Simulation summary

MACE-MPA-0 (machine-learned potential) gives Zn3PbTe4 (space group Pm-3m) a Hill shear modulus of 19.74 GPa, an aggregate Young's modulus Y (VRH) of 51.47 GPa, a c11 of 76.20 GPa, a c12 of 27.35 GPa, a c44 of 17.12 GPa and a Hill-averaged Poisson ratio of 0.303.
PET-OMAD-S (machine-learned potential) gives Al6N5Sb (space group R3) a Hill shear modulus of 74.70 GPa, an aggregate Young's modulus Y (VRH) of 191.1 GPa, a c11 of 258.2 GPa, a c12 of 102.0 GPa, a c13 of 75.78 GPa and a c33 of 272.5 GPa.
PET-OMat-S (machine-learned potential) predicts that Y6Zn3HgIn2 (space group I4mm) has a Hill shear modulus of 28.24 GPa, an aggregate Young's modulus Y (VRH) of 72.83 GPa, a highest Γ-point phonon frequency of the simulation cell of 176.4 cm^-1, an Y3Zn2In–Y3Hg2In mixing energy (P4/mmm endmembers as reference) of 6.042 meV atom⁻¹, a Hill-averaged Poisson ratio of 0.290 and a longitudinal acoustic velocity (polycrystalline average) of 3.829 km s⁻¹.
PBEsol gives RbNiAsF6 (space group P3) a Hill shear modulus of 10.46 GPa, an aggregate Young's modulus Y (VRH) of 27.98 GPa, a c11 of 56.87 GPa, a c12 of 37.65 GPa, a c13 of 18.08 GPa and a c33 of 27.89 GPa.
MACE-MPA-0 (machine-learned potential) gives Ni2CoAl3 (space group P4/mmm) (on the lattice of Pt2CoAl3) a Hill shear modulus of 48.53 GPa, an aggregate Young's modulus Y (VRH) of 122.1 GPa, a c11 of 161.8 GPa, a c12 of 43.53 GPa, a c13 of 66.84 GPa and a c33 of 93.83 GPa.
Stillinger-Weber (force field) gives Cd3ZnTe4 (space group R3m) a Hill shear modulus of 20.01 GPa, an aggregate Young's modulus Y (VRH) of 52.38 GPa, a c11 of 77.79 GPa, a c12 of 33.38 GPa, a c13 of 29.01 GPa and a c33 of 73.58 GPa.
PET-OMAD-S (machine-learned potential) gives GeSi7 (space group R3) a Hill shear modulus of 40.89 GPa, an aggregate Young's modulus Y (VRH) of 105.0 GPa, a c11 of 134.1 GPa, a c12 of 51.91 GPa, a c13 of 56.94 GPa and a c33 of 130.9 GPa.
PBEsol predicts that Al2Si2O7 (space group P2_1/c) has a Hill shear modulus of 79.75 GPa, an aggregate Young's modulus Y (VRH) of 200.9 GPa, a Hill-averaged Poisson ratio of 0.260, a longitudinal acoustic velocity (polycrystalline average) of 8.760 km s⁻¹ and a vt (polycrystal) of 4.991 km s⁻¹.
SevenNet-0 (machine-learned potential) predicts that cubic rubidium nickel fluoride (space group Pm-3m) has a Hill shear modulus of 32.44 GPa, an aggregate Young's modulus Y (VRH) of 84.48 GPa, a highest Γ-point phonon frequency of the simulation cell of 432.2 cm^-1, a Hill-averaged Poisson ratio of 0.302, a longitudinal acoustic velocity (polycrystalline average) of 4.926 km s⁻¹ and a vt (polycrystal) of 2.623 km s⁻¹.
PET-OMAD-S+D3(BJ) (machine-learned potential) gives Sn4PtS5Se5 (space group Cm) a Hill shear modulus of 22.93 GPa, an aggregate Young's modulus Y (VRH) of 59.11 GPa and a Hill-averaged Poisson ratio of 0.289.
PET-OMat-S (machine-learned potential) predicts that Ta3Pd (space group Cmmm) has a Hill shear modulus of 58.46 GPa, an aggregate Young's modulus Y (VRH) of 159.3 GPa, a Hill-averaged Poisson ratio of 0.362, a longitudinal acoustic velocity (polycrystalline average) of 4.178 km s⁻¹, a vt (polycrystal) of 1.942 km s⁻¹ and a θD^el of 251.3 K.
rigid-ion Morse (force field) predicts that CaAl2Si2O8 (CAS2) (space group P-3) has a Hill shear modulus of 50.29 GPa, an aggregate Young's modulus Y (VRH) of 131.2 GPa, a c11 of 198.3 GPa, a c12 of 98.04 GPa, a c13 of 59.61 GPa and a c33 of 184.2 GPa. As measured, CaAl2Si2O8 (Ca-feldspar, P-1) has a Young's modulus of 99 GPa. As measured, CaAl2Si2O8 (anorthite, P-1) has a shear modulus of 39.9 GPa (298 K, isotropic aggregate).
SevenNet-0 (machine-learned potential) gives Ti3Rh2Pd (space group P4/mmm) a Hill shear modulus of 22.44 GPa, an aggregate Young's modulus Y (VRH) of 64.18 GPa, a c11 of 162.5 GPa, a c12 of 138.2 GPa, a c13 of 141.6 GPa and a c33 of 228.8 GPa.
SevenNet-l3i5 (machine-learned potential) gives MoTi5C4Si2 (space group P3m1) a Hill shear modulus of 101.5 GPa, an aggregate Young's modulus Y (VRH) of 261.3 GPa, a c11 of 331.5 GPa, a c12 of 133.9 GPa, a c13 of 146.5 GPa and a c33 of 319.9 GPa.
PBEsol gives Cu4CoSi2S7 (space group C2) (remark: not the ground state) a Hill shear modulus of 38.82 GPa, an aggregate Young's modulus Y (VRH) of 102.6 GPa, a largest single-site spin moment (m_max) of 1.948 Bohr magnetons, a Hill-averaged Poisson ratio of 0.321, a longitudinal acoustic velocity (polycrystalline average) of 5.954 km s⁻¹ and a vt (polycrystal) of 3.057 km s⁻¹.
SevenNet-0 (machine-learned potential) predicts that CaMg2AgSi (space group I4mm) has a Hill shear modulus of 16.18 GPa, an aggregate Young's modulus Y (VRH) of 43.24 GPa, a c11 of 61.42 GPa, a c12 of 30.85 GPa, a c13 of 35.73 GPa and a c33 of 70.24 GPa.
MACE-MPA-0 (machine-learned potential) gives NbAu3 (space group P4/nmm) (remark: doubtful: the cell is unstable against strain in DFT) a Hill shear modulus of 24.17 GPa, an aggregate Young's modulus Y (VRH) of 68.52 GPa, a c11 of 149.1 GPa, a c12 of 144.2 GPa, a c13 of 116.0 GPa and a c33 of 190.8 GPa.
PBEsol predicts that Cu2InGaTe4 (space group I-42m) has a Hill shear modulus of 22.94 GPa, an aggregate Young's modulus Y (VRH) of 60.22 GPa, a c11 of 72.93 GPa, a c12 of 43.56 GPa, a c13 of 43.88 GPa and a c33 of 72.87 GPa.
MACE-MPA-0 (machine-learned potential) predicts that AlSc2InN4 (space group P2/m) has a Hill shear modulus of 124.3 GPa, an aggregate Young's modulus Y (VRH) of 311.1 GPa, a Hill-averaged Poisson ratio of 0.251, a longitudinal acoustic velocity (polycrystalline average) of 8.314 km s⁻¹, a vt (polycrystal) of 4.794 km s⁻¹ and a θD^el of 711.7 K.
PBEsol predicts that Al8P4As3Sb (space group P3m1) has a Hill shear modulus of 38.96 GPa, an aggregate Young's modulus Y (VRH) of 99.72 GPa, a c11 of 133.4 GPa, a c12 of 52.17 GPa and a c13 of 38.82 GPa.
PET-MAD-S 1.6 (machine-learned potential) predicts that MgScCuZn (space group F-43m) has a Hill shear modulus of 37.93 GPa, an aggregate Young's modulus Y (VRH) of 97.34 GPa, a c11 of 102.5 GPa, a c12 of 60.87 GPa, a c44 of 56.63 GPa and a Hill-averaged Poisson ratio of 0.283.
PBEsol gives Ag2GeSeTe2 (space group Cmc2_1) a Hill shear modulus of 13.62 GPa, an aggregate Young's modulus Y (VRH) of 37.44 GPa, a Hill-averaged Poisson ratio of 0.375, a longitudinal acoustic velocity (polycrystalline average) of 3.346 km s⁻¹, a vt (polycrystal) of 1.498 km s⁻¹ and a θD^el of 164.9 K.
SevenNet-0 (machine-learned potential) gives In3TiAl2Sb6 (space group Pmm2) a Hill shear modulus of 11.98 GPa, an aggregate Young's modulus Y (VRH) of 32.90 GPa, a Hill-averaged Poisson ratio of 0.374, a longitudinal acoustic velocity (polycrystalline average) of 3.495 km s⁻¹, a vt (polycrystal) of 1.569 km s⁻¹ and a θD^el of 163.5 K.
PET-OMAD-S (machine-learned potential) predicts that LaAg2SnGe (space group I4mm) has a Hill shear modulus of 29.72 GPa, an aggregate Young's modulus Y (VRH) of 78.91 GPa, a c11 of 110.8 GPa, a c12 of 53.68 GPa, a c13 of 62.20 GPa and a c33 of 109.5 GPa.
SevenNet-0 (machine-learned potential) gives Cs2Cd2F4BrCl (space group I4mm) a Hill shear modulus of 9.94 GPa, an aggregate Young's modulus Y (VRH) of 26.31 GPa, a c11 of 43.60 GPa, a c12 of 18.91 GPa, a c13 of 16.46 GPa and a c33 of 34.56 GPa.
r2SCAN gives MgSb2O6 (magnesium antimonate) (space group P-42_1m) (on the lattice of MgBi2O6) a Hill shear modulus of 66.12 GPa, an aggregate Young's modulus Y (VRH) of 156.0 GPa, a c11 of 132.0 GPa, a c12 of 37.96 GPa and a c13 of 51.84 GPa.
PET-OMat-S (machine-learned potential) predicts that Ta2NbRh (space group P4/mmm) has a Hill shear modulus of 67.61 GPa, an aggregate Young's modulus Y (VRH) of 182.8 GPa, a c11 of 296.5 GPa, a c12 of 167.4 GPa, a c13 of 160.4 GPa and a c33 of 283.6 GPa.
SevenNet-l3i5 (machine-learned potential) predicts that MgZn2Sc2O6 (space group R3m) has a Hill shear modulus of 52.25 GPa, an aggregate Young's modulus Y (VRH) of 139.2 GPa, a c11 of 223.7 GPa, a c12 of 130.8 GPa, a c13 of 79.58 GPa and a c33 of 221.0 GPa.
HSE06 predicts that Ru3Mo4 (space group I4/mmm) (remark: doubtful: the cell is unstable against strain in DFT) has a Hill shear modulus of 89.15 GPa, an aggregate Young's modulus Y (VRH) of 241.8 GPa, a c11 of 376.7 GPa, a c12 of 292.4 GPa, a c13 of 214.2 GPa and a c33 of 346.2 GPa.
PET-OMAD-S (machine-learned potential) gives Rh2In9 (space group P2_1/c) a Hill shear modulus of 30.03 GPa, an aggregate Young's modulus Y (VRH) of 79.47 GPa, a Hill-averaged Poisson ratio of 0.323, a longitudinal acoustic velocity (polycrystalline average) of 3.631 km s⁻¹, a vt (polycrystal) of 1.855 km s⁻¹ and a θD^el of 222.8 K.
PET-OMat-S (machine-learned potential) predicts that HfSn7B4N4 (space group Cm) has a Hill shear modulus of 21.81 GPa, an aggregate Young's modulus Y (VRH) of 54.68 GPa, a highest Γ-point phonon frequency of the simulation cell of 1405 cm^-1, a Hill-averaged Poisson ratio of 0.254, a longitudinal acoustic velocity (polycrystalline average) of 3.147 km s⁻¹ and a vt (polycrystal) of 1.808 km s⁻¹.
PET-OMat-S (machine-learned potential) gives Li2BaSiSTeSe2 (space group Cm) a Hill shear modulus of 14.82 GPa, an aggregate Young's modulus Y (VRH) of 38.33 GPa, a highest Γ-point phonon frequency of the simulation cell of 479.1 cm^-1, a Li2BaSiSSe3–Li2BaSiSTe3 mixing energy (Cm endmembers as reference) of 4.971 meV atom⁻¹, a Hill-averaged Poisson ratio of 0.293 and a longitudinal acoustic velocity (polycrystalline average) of 3.620 km s⁻¹.